Computed values

silver copper tantalum selenide AgCu2TaSe4 (P-42m); r²SCAN; n (E ⊥ c) 2.533; n (E ∥ c) 2.412
C17H14BrFO2S (P-1); HSE06; calculated electronic band gap 4.2 eV
C24H20Mn3N10O10 (P-1); r2SCAN+rVV10; per-atom electron population of the occupied Mn(3d) states 5.2; normalized first moment of the occupied Mn 3d projected density of states about the VBM -1.91 eV; per-atom electron population of the occupied C(2p) states 2.4; normalized first moment of the occupied C 2p projected density of states about the VBM -6.22 eV; per-atom electron population of the occupied O(2p) states 4.8; normalized first moment of the occupied O 2p projected density of states about the VBM -5.09 eV
Rb6H2ICl3 (C2/m); r2SCAN+rVV10; electric field gradient V_zz at H 0.014 ×10²¹ V/m²; hydrogen electric field gradient (EFG) asymmetry parameter 0.54; H NQCC (absolute value) 0.0010 MHz; highest NQR transition frequency for H 0.0009 MHz; electric field gradient V_zz at I 3.50 ×10²¹ V/m²; iodine electric field gradient (EFG) asymmetry parameter 0.28
hafnium tantalum carbide Hf2Ta2C3 (C2/m), compare: mixture; PBEsol; PBEsol equilibrium volume 13.04 Å3/atom; formation energy calculated with the PBEsol functional -0.839 eV atom⁻¹
Pr2Mn3Sb4S12 (P-1); r²SCAN; Pugh's ratio B/G 1.65; speed of longitudinal sound waves 4.02 km/s; transverse acoustic velocity 2.33 km/s; mean acoustic wave velocity 2.59 km/s; Debye characteristic temperature 272 K; minimum lattice thermal conductivity 0.60 W/m·K
PbB2SnO6 (R-3); PBEsol; calculated minimum direct band gap 3.870 eV
Ba3CaLa2Cu6O13 (Cm); HSE06; calculated electronic band gap 2.2 eV